Calculated properties

According to HSE06+SOC, CsAu(NH3) (space group C2/c) has an intrinsic conductivity normalised by the relaxation time τ at 600 K of 0.00027 ×10¹⁸ per Ω m s and an intrinsic conductivity normalised by the relaxation time τ at 900 K of 0.014 ×10¹⁸ per Ω m s.

At the r2SCAN+SOC level, triclinic BaAg2SnSeS3 (space group P1, triclinic) (remark: The undoped crystal's own electrons and holes change the coefficient by 10 μV/K or more up to 10¹⁸ per cm³ at 900 K, and the second set's often at heavier doping and lower temperature too. Those values hang on the gap, and on giving electrons and holes the same relaxation time. r2SCAN usually makes a gap too narrow. HSE06 gives these bands a gap of 1.21 eV) shows an intrinsic conductivity normalised by the relaxation time τ at 600 K of 0.0037 ×10¹⁸ per Ω m s and an intrinsic conductivity normalised by the relaxation time τ at 900 K of 0.058 ×10¹⁸ per Ω m s.

At the r2SCAN+SOC level, monoclinic Sr4Bi2O (space group P21/m, monoclinic) (remark: The undoped crystal's own electrons and holes change the coefficient by 10 μV/K or more up to 10¹⁹ per cm³ at 600 K and up to 10²⁰ at 900 K, and the second set's often at heavier doping and lower temperature too. Those values, of which some even have their sign reversed, hang on the gap, and on giving electrons and holes the same relaxation time. r2SCAN usually makes a gap too narrow. HSE06 gives these bands a gap of 0.14 eV) shows an undoped electrical conductivity over relaxation time along the third principal axis at 300 K of 0.014 ×10¹⁸ per Ω m s, an undoped electrical conductivity over relaxation time along the third principal axis at 600 K of 0.24 ×10¹⁸ per Ω m s and an undoped electrical conductivity over relaxation time along the third principal axis at 900 K of 0.72 ×10¹⁸ per Ω m s.

At the r2SCAN+SOC level, rhombohedral LuBiO2 (space group R-3m, rhombohedral) (remark: The undoped crystal's own electrons and holes change the coefficient by 10 μV/K or more up to 10²¹ per cm³ at 300 K, up to 10²¹ at 600 K and up to 10²¹ at 900 K, and the second set's often at heavier doping and lower temperature too. Those values, of which some even have their sign reversed, hang on the overlap, and on giving electrons and holes the same relaxation time. r2SCAN can close a real gap. HSE06 gives these bands no gap) shows an intrinsic electrical conductivity in the a direction divided by the relaxation time at 300 K of 820 ×10¹⁸ per Ω m s, an intrinsic electrical conductivity in the a direction divided by the relaxation time at 600 K of 810 ×10¹⁸ per Ω m s, an intrinsic electrical conductivity in the a direction divided by the relaxation time at 900 K of 810 ×10¹⁸ per Ω m s, an intrinsic σ/τ along c at 300 K of 3.2 ×10¹⁸ per Ω m s, an intrinsic σ/τ along c at 600 K of 4.4 ×10¹⁸ per Ω m s and an intrinsic σ/τ along c at 900 K of 5.9 ×10¹⁸ per Ω m s.